{"compound": "Cs2Zn10P3Br13", "space_group": "#8", "method": "r²SCAN+rVV10, from the elastic constants", "longitudinal sound speed of a polycrystal [km/s]": 2.98, "shear sound speed of a polycrystal [km/s]": 1.64, "Debye temperature from the elastic constants [K]": 177}
{"compound": "CuAl2PN4", "space_group": "#121", "method": "r²SCAN, from the elastic constants", "longitudinal sound speed of a polycrystal [km/s]": 9.42, "shear sound speed of a polycrystal [km/s]": 5.29, "Debye temperature from the elastic constants [K]": 806}